{"formula": "Ag4LiF7", "sg": "P1, no. 1", "xc": "DFT (r2SCAN)", "⟨V_Bader⟩(Li) [Å³]": 3.2, "⟨V_Bader⟩(Ag) [Å³]": 16.2, "⟨V_Bader⟩(F) [Å³]": 12.8}
{"formula": "TlAuK2O", "sg": "P21/m, no. 11", "xc": "r2SCAN+rVV10", "⟨V_Bader⟩(K) [Å³]": 22.3, "⟨V_Bader⟩(Au) [Å³]": 46.1, "⟨V_Bader⟩(Tl) [Å³]": 27.3, "⟨V_Bader⟩(O) [Å³]": 19.8}
{"formula": "Bi4SnSr3", "sg": "Pmn21, no. 31", "xc": "r2SCAN+rVV10", "⟨V_Bader⟩(Sr) [Å³]": 21.1, "⟨V_Bader⟩(Sn) [Å³]": 35.8, "⟨V_Bader⟩(Bi) [Å³]": 42.1}
{"formula": "AcSr2KS4", "sg": "P2/m, no. 10", "xc": "r2SCAN+rVV10", "⟨V_Bader⟩(K) [Å³]": 19.4, "⟨V_Bader⟩(Sr) [Å³]": 19.2, "⟨V_Bader⟩(Ac) [Å³]": 25.4, "⟨V_Bader⟩(S) [Å³]": 36.0}
{"formula": "GaY6Si2", "sg": "Immm, no. 71", "xc": "DFT (r2SCAN)", "⟨V_Bader⟩(Y) [Å³]": 21.9, "⟨V_Bader⟩(Ga) [Å³]": 40.7, "⟨V_Bader⟩(Si) [Å³]": 30.0}
{"formula": "CoIr2", "sg": "Cmcm", "xc": "DFT (r2SCAN)", "⟨V_Bader⟩(Co) [Å³]": 9.6, "⟨V_Bader⟩(Ir) [Å³]": 15.1}
{"formula": "C36H28N2NiO2", "sg": "P-1", "xc": "r2SCAN+rVV10", "⟨V_Bader⟩(N) [Å³]": 12.3, "⟨V_Bader⟩(H) [Å³]": 6.8, "⟨V_Bader⟩(Ni) [Å³]": 12.9, "⟨V_Bader⟩(C) [Å³]": 10.6, "⟨V_Bader⟩(O) [Å³]": 13.5}
{"formula": "FeMnMg30O32", "sg": "Pmmm, no. 47", "xc": "r2SCAN+U", "⟨V_Bader⟩(Mg) [Å³]": 4.5, "⟨V_Bader⟩(Mn) [Å³]": 9.0, "⟨V_Bader⟩(Fe) [Å³]": 9.0, "⟨V_Bader⟩(O) [Å³]": 14.0}
{"formula": "ZnAu2Cu5", "sg": "I4/mmm, no. 139", "xc": "DFT (r2SCAN)", "⟨V_Bader⟩(Cu) [Å³]": 11.5, "⟨V_Bader⟩(Au) [Å³]": 18.2, "⟨V_Bader⟩(Zn) [Å³]": 11.7}
{"formula": "Ra(BF4)Cl", "sg": "Pmn21", "xc": "DFT (r2SCAN)", "⟨V_Bader⟩(Ra) [Å³]": 28.0, "⟨V_Bader⟩(B) [Å³]": 1.0, "⟨V_Bader⟩(Cl) [Å³]": 31.3, "⟨V_Bader⟩(F) [Å³]": 15.7}
{"formula": "CuNi3", "sg": "C2/m, no. 12", "xc": "DFT (r2SCAN)", "⟨V_Bader⟩(Ni) [Å³]": 10.8, "⟨V_Bader⟩(Cu) [Å³]": 10.6}
{"formula": "C5H13ClN2O2", "sg": "P21, no. 4", "xc": "r2SCAN+rVV10", "⟨V_Bader⟩(C) [Å³]": 7.1, "⟨V_Bader⟩(H) [Å³]": 4.7, "⟨V_Bader⟩(O) [Å³]": 16.3, "⟨V_Bader⟩(N) [Å³]": 12.8, "⟨V_Bader⟩(Cl) [Å³]": 35.2}
{"formula": "Zn5NiTi4", "sg": "P4/mmm, no. 123", "xc": "DFT (r2SCAN)", "⟨V_Bader⟩(Ti) [Å³]": 12.2, "⟨V_Bader⟩(Ni) [Å³]": 12.5, "⟨V_Bader⟩(Zn) [Å³]": 17.0}
{"formula": "Pd2AgTe4", "sg": "Fd-3m, no. 227", "xc": "r2SCAN+rVV10", "⟨V_Bader⟩(Ag) [Å³]": 25.3, "⟨V_Bader⟩(Pd) [Å³]": 18.1, "⟨V_Bader⟩(Te) [Å³]": 30.9}
{"formula": "Co2Ba4Se4I5", "sg": "I4/m, no. 87", "xc": "r2SCAN+rVV10", "⟨V_Bader⟩(Ba) [Å³]": 28.1, "⟨V_Bader⟩(Co) [Å³]": 12.3, "⟨V_Bader⟩(Se) [Å³]": 30.8, "⟨V_Bader⟩(I) [Å³]": 49.2}
{"formula": "alpha-PbO2-type GeO2", "xc": "DFT (r2SCAN)", "⟨V_Bader⟩(Ge) [Å³]": 6.0, "⟨V_Bader⟩(O) [Å³]": 10.7}